First-principles data

the (100) Mn5O8 surface (No. 12) was studied in r²SCAN, where its surface formation energy equals 0.8 J/m^2.

the (0001) V2Au4C surface (No. 164) was studied in r²SCAN, where its surface formation energy equals 0.8 J/m^2.

Within r²SCAN, the (102) WIr surface (No. 123) is found to have a surface formation energy of 3.5 J/m^2.

The (01-12) surface of Co3Al3Si (R-3m) was studied in r²SCAN, where its surface formation energy equals 2.0 J/m^2.

Within r²SCAN, the (001) MoRuB4 surface (No. 59) is found to have a surface formation energy of 3.0 J/m^2.

the (110) KSmP4O12 surface (No. 15) (top layer O, then Sm) was studied in r²SCAN, where its surface formation energy equals 0.6 J/m^2.

the (110) Cu3Au-type Ni3Pt surface (top layer a half layer of Ni, then NiPt) was studied in r²SCAN, where its surface formation energy equals 2.3 J/m^2.

Within r²SCAN, the (101) surface of CeTaN3 (Pnma) is found to have a surface formation energy of 1.5 J/m^2.

Within r²SCAN, the (110) ordered Mg0.4Cd0.6Te0.2S0.8 surface (No. 36) is found to have a surface formation energy of 0.5 J/m^2.

Within r²SCAN, the (001) CrCoNiCuH4 surface (No. 8) is found to have a surface formation energy of 0.5 J/m^2.

Within r²SCAN, the (102) FePt2Zn surface (No. 123) (top layer FePt2Zn, then FePt2Zn) is found to have a surface formation energy of 1.7 J/m^2.

The (012) surface of TiZnGa2 (Pmma) was studied in r²SCAN, where its surface formation energy equals 1.3 J/m^2.

the (001) Ba5Hf4S13 surface (No. 139) was studied in r2SCAN+rVV10, where its surface formation energy equals 0.5 J/m^2.

Within r²SCAN, the (001) surface of Ag2Se (P212121) (ending in Se over Ag) is found to have a surface formation energy of 0.4 J/m^2.

the (11-20) PtAu3 surface (No. 166) (5.7 Å thick layer) was studied in r2SCAN+SOC (remark: doubtful: it includes the strain energy of another functional's geometry), where its surface formation energy equals 1.4 J/m^2.

Within PBEsol, the (11-20) SrMnF6 surface (No. 166) (3.6 Å thick layer) is found to have a surface formation energy of 0.2 J/m^2.

Within r²SCAN, the (20-21) NaSc2S3 surface (No. 194) is found to have a surface formation energy of 0.8 J/m^2.

Within r²SCAN, the (100) T1-pentamolybdenum trisilicide surface is found to have a surface formation energy of 2.5 J/m^2.

the (10-11) 1T-molybdenum disulfide surface was studied in r2SCAN+rVV10 (remark: perhaps lowered by a distortion), where its surface formation energy equals 0.3 J/m^2.

The (010) surface of KMnCl3 (P21/m) (7.8 Å film) was studied in MACE-MPA-0 (machine-learned potential) (remark: not the ground state), where its surface formation energy equals 0.1 J/m^2.